Computed values

Formula & Symmetry & System & Method & Remark & Result \\
\hline
BaIn2As2 & P2/m & - & DFT (PBEsol) & - & calculated occupied-unoccupied gap 0.093 eV \\
Si8CGe7 & Cm & neutral Ge-on-Si antisite (site 3 of 6), 32-atom cell & hybrid DFT (HSE06) & - & calculated occupied-unoccupied gap 0.109 eV \\
InGa4As5 & Cm & - & optB88-vdW & - & calculated occupied-unoccupied gap 0.000 eV \\
ReOF$_{2}$ & - & neutral Re vacancy (V$_\text{Re}$) in a sheet, 32-atom supercell & hybrid DFT (HSE06) & doubtful: a missing or small moment may come from starting with too little spin, or none & calculated occupied-unoccupied gap 0.000 eV \\
alpha′-Ga$_{2}$S$_{3}$ & Cc, monoclinic & Cd substituting for Ga (Cd$_\text{Ga}$) (site 2 of 2), 1 out of 12 & hybrid DFT (HSE06) & - & calculated occupied-unoccupied gap 0.000 eV \\
monoclinic Si & C2/m, monoclinic & neutral Si vacancy (V$_\text{Si}$) (site 2 of 3), 54-atom supercell & hybrid DFT (HSE06) & doubtful: the moment doesn't fit the electron count, so bands are partly filled on this k-mesh & calculated occupied-unoccupied gap 0.000 eV; net spin magnetic moment per cell 1 Bohr magnetons; maximum atom-resolved spin moment 0.223 Bohr magnetons \\
cubic RhBiS & P2$_{1}$3, cubic & Ni substituting for Rh (Ni$_\text{Rh}$), doped with 25% nickel & DFT (r2SCAN) & - & calculated occupied-unoccupied gap 0.000 eV; calculated max. energy gap near E$_{F}$ 0.212 eV \\
orthorhombic BaSi$_{2}$ & - & Ti substituting for Si (Ti$_\text{Si}$) (site 2 of 3), 1 out of 16 & hybrid DFT (HSE06) & - & calculated occupied-unoccupied gap 0.000 eV; net spin magnetic moment per cell 2 Bohr magnetons; maximum atom-resolved spin moment 1.271 Bohr magnetons \\